Computed values

At the PET-MAD-S 1.6 (machine-learned potential) level, fluorite-type LaH2 (Fm-3m) (-1.5% biaxial strain in the (001) plane, other dimensions held) shows an energy relative to the unstrained cell of 2.687 meV/atom and a mean in-plane stress, positive in tension of -1.906 GPa. According to PET-OMAD-S (machine-learned potential), hexagonal HfB2 (ε = -2.4% along [0001], all other strain components zero) has an energy relative to the unstrained cell of 6.664 meV/atom and a uniaxial stress, positive in tension of -9.272 GPa. At the PET-OMAD-S (machine-learned potential) level, MgAl2O4 spinel (No. 227) (uniaxial [001] strain of -2%) shows an energy relative to the unstrained cell of 1.832 meV/atom and a uniaxial stress, positive in tension of -2.964 GPa. At the PET-OMAD-S (machine-learned potential) level, gray tin (Sn) (biaxially strained by -0.5% in the (001) plane) shows an energy relative to the unstrained cell of 0.337 meV/atom and a mean in-plane stress, positive in tension of -0.301 GPa. At the MACE-MPA-0 (machine-learned potential) level, D022 VAl3 (I4/mmm) (-2.4% uniaxial strain along [110], other dimensions held) shows an energy relative to the unstrained cell of 7.988 meV/atom and a uniaxial stress, positive in tension of -7.806 GPa. According to r²SCAN, cubic KTaO3 (biaxially strained by -1% in the (001) plane) has an energy relative to the unstrained cell of 4.527 meV/atom and a mean in-plane stress, positive in tension of -5.463 GPa. At the PBE level, tetragonal SiS2 (No. 122) (biaxially strained by -3% in the (001) plane) shows an energy relative to the unstrained cell of 3.508 meV/atom and a mean in-plane stress, positive in tension of -0.734 GPa. At the GFN1-xTB (tight binding) level, hcp Ag (No. 194) (biaxially strained by -0.5% in the (0001) plane) shows an energy relative to the unstrained cell of 0.427 meV/atom and a mean in-plane stress, positive in tension of -0.752 GPa. At the LDA level, rock-salt CaS (No. 225) ((111) plane strained biaxially by +1.6%, remaining dimensions unchanged) shows an energy relative to the unstrained cell of 5.311 meV/atom and a mean in-plane stress, positive in tension of 2.370 GPa. According to revPBE, ZnHgSSe (Pmm2) (+3% biaxial strain in the (001) plane) has an energy relative to the unstrained cell of 7.374 meV/atom and a mean in-plane stress, positive in tension of 1.527 GPa. At the GFN1-xTB (tight binding) level, 2H-SiC (No. 186) (biaxially strained by -0.75% in the (10-10) plane) shows an energy relative to the unstrained cell of 1.864 meV/atom and a mean in-plane stress, positive in tension of -3.536 GPa. At the GFN1-xTB (tight binding) level, face-centered cubic Pd (biaxially strained by +0.75% in the (001) plane) shows an energy relative to the unstrained cell of -0.071 meV/atom and a mean in-plane stress, positive in tension of 0.164 GPa. According to PET-OMAD-S (machine-learned potential), AlBAs2 (R3m) (-0.75% biaxial strain in the (0001) plane) has an energy relative to the unstrained cell of 1.143 meV/atom and a mean in-plane stress, positive in tension of -1.308 GPa.